First-principles data

- AgSe₂O₅ (Pbcn): hybrid DFT (HSE06) theoretical E_g (direct) 1.62 eV
- β′-MoO₃: r2SCAN with spin–orbit coupling valence-band spin splitting 0.00 meV, valence-band spin-splitting strength α_v 0.00 eV Å, magnitude of the conduction-band spin splitting 0.00 meV, spin-splitting coefficient α_CB 0.00 eV Å
- MnBaSiSe₄ (P2₁/m), calculated at 300 K: r2SCAN+rVV10 frequency ω at which the normalized cumulative κ_L reaches 50% 32 cm-1, frequency ω at which the normalized cumulative κ_L reaches 90% 92 cm-1
- WAlB (Cmcm): DFT (r2SCAN) theoretical E_gap 0.00 eV
- BeGa2SiN4 (I-4): DFT (r2SCAN) density 4.94 g/cm3, energy relative to competing phases 28 meV/atom, cohesive energy 5.14 eV atom⁻¹
- PuBaCsBr₆ (P-31c): r2SCAN+U saturation magnetic polarisation J_s 0.14 T
- In₂S₃ (C2/m): DFT (PBEsol) frequency of the lowest Γ-point optical mode (negative values denote imaginary frequencies) 45.90 cm-1, average κ_L at 300 K 1.245 W m⁻¹ K⁻¹, lattice thermal conductivity (κ_xx + κ_yy + κ_zz)/3 at 300 K with one isotope per element 1.246 W m⁻¹ K⁻¹
- Ba2IrSi (R3m): r2SCAN+rVV10 rigidity modulus 6.3 GPa, Young's modulus E 17.5 GPa, transverse contraction ratio 0.39, density 5.96 g/cm3, K 23.1 GPa, universal anisotropy factor A_U 31
- AlGaN₂ (Pmc2₁), Fe substituting for Ga (Fe_Ga), at the chemical potential limit most favorable to the defect: r2SCAN with HSE06 band edges energy of defect formation with the Fermi level at the gap centre 1.39 eV
- HfPdCuSi2 (I-4m2): DFT (r2SCAN) plasma energy ħω_p 4.50 eV, r.m.s. Fermi speed 6.55 ×10⁵ m/s, ρλ 16.5 ×10⁻¹⁶ Ω m², minimum unscreened plasma frequency 4.50 eV, ω_p,max 4.51 eV, resistivity scaling figure of merit ρλ for the best axis 15.7 ×10⁻¹⁶ Ω m²
- Li2MgBr4 (Cmmm), Zn on Li's site: hybrid DFT (HSE06) ε(+1/0) − E_v 3.94 eV, E_c − ε(+1/0) 1.87 eV, ε(0/-1) − E_v 4.24 eV, E_c − ε(0/-1) 1.57 eV
- GaInZnSe₂S₂ (C2): DFT (r2SCAN) NLO coefficient d_powder 21.2 pm/V, largest nonlinear optical coefficient d with fundamental and second harmonic polarised in the same direction 29.6 pm/V, Miller coefficient 0.167 pm/V
- La₂HBr₃ (C2/m): r2SCAN+rVV10 4p orbital population per Br atom (occupied states) 5.3, bromine 4p band centre (filled states only, valence band top at zero) -5.18 eV
- Hf₇N₈ (P-1): DFT (r2SCAN) Bader partial charge averaged over Hf sites 2.18 e, Bader partial charge averaged over N sites -1.91 e
- UBa₂Na₂O₂S₄ (P-1), uniaxial [001] strain of +3.6%: hybrid DFT (HSE06) longest O–X distance (X = first-shell neighbor) 1.847 Å
- 1T-HfSe₂ (P-3m1), uniaxial [11-20] strain of -0.8%: rev-vdW-DF2 frequency of the lowest Γ-point optical mode (negative values denote imaginary frequencies) 93.23 cm-1